[PBEsol+D3(BJ)] zinc oxide (ZnO): unit cell volume = 46.36 Å³, number of formula units Z = 2, volume per atom = 11.59 Å³
[DFT-r2SCAN] titanium carbide (Ti4C3) [Cmmm, no. 65]: unit cell volume (Z = 2) = 161.1 Å³
[GFN1-xTB (tight binding)] HfSi5C6 [P3m1]: volume of the unit cell (12 atoms) = 145.2 Å³, volume per atom = 12.10 Å³
[DFT-r2SCAN] Sc2Al intermetallic [P63/mmc, no. 194]: unit cell volume (6 atoms) = 127.6 Å³
[optB88-vdW] chromium molybdenum nitride (CrMoN2) [R-3m, no. 166] (remark: not the ground state): cell volume (hexagonal axes, Z = 3) = 115.8 Å³
[DFT-PBEsol] GeF2 [P41212]: volume of the unit cell (Z = 4) = 190.7 Å³
[SCAN] Pb2SeTe [Pmm2, no. 25]: cell volume V = 128.9 Å³, number of formula units Z = 1
[r2SCAN+rVV10] Yb2AsI [R-3m, no. 166]: unit cell volume (hexagonal axes, 12 atoms) = 338.3 Å³, volume per atom = 28.19 Å³
[r2SCANh] SrZnO2 [Pnma]: volume of the unit cell = 218.7 Å³, number of atoms in the cell = 16, volume per atom = 13.67 Å³
[PBE+D3(BJ)] scandium indium bismuth arsenide (ScIn2Bi2As) [P-6m2, no. 187]: unit cell volume = 207.9 Å³, number of formula units Z = 1, volume per atom = 34.65 Å³
[r2SCAN+rVV10] lanthanum iridium silicide (LaIrSi2) [Cmcm, no. 63]: unit cell volume (16 atoms) = 308.8 Å³
[DFT-r2SCAN] CsCl-type MgPd: unit cell volume (Z = 1) = 31.46 Å³
[PBE+D3(BJ)] 2H-SiC [P63mc, no. 186]: cell volume (Z = 2) = 41.11 Å³
[DFT-r2SCAN] palladium nickel tin germanide (Pd2Ni2SnGe) [P-1, no. 2]: cell volume V = 176.9 Å³, number of atoms in the cell = 12
[DFT-PBEsol] hafnium titanium vanadium oxide (HfTi2VO8) [P-4m2, no. 115]: unit cell volume (Z = 1) = 140.8 Å³
[SevenNet-0 (machine-learned potential)] Cs3P2BrCl8 [C2/m, no. 12]: volume of the unit cell = 1029 Å³, number of atoms in the cell = 28, volume per atom = 36.75 Å³